Computed values

Formula	Theory	Remark	φBp [eV]
ScAg/β-Ga2O3 (001) contact	r²SCAN with HSE06 band edges	this method failed its lab check	4.32
crystalline TaAlN2/a-HfO2 interface, with 4.5 O/nm² at the interface	r²SCAN with HSE06 band edges	a learned potential made the glass; doubtful	3.951
crystalline HfC/a-HfO2 interface, with 2 O/nm² at the interface	r²SCAN with HSE06 band edges	a learned potential made the glass; doubtful	2.595
Sc/a-ZrO2 interface	r²SCAN with HSE06 band edges	a learned potential made the glass; doubtful	4.269